Simulation summary

Task: estimate the r2SCAN with HSE06 band edges result for the point defect Hg_Ge in Ag4HgGe2S7 [Cc] (4a site at x = 0.35, y = 0.33, z = 0.78, growth conditions giving the lowest defect formation energy) (remark: further charges may be stable).
Answer: defect formation energy at mid-gap 1.34 eV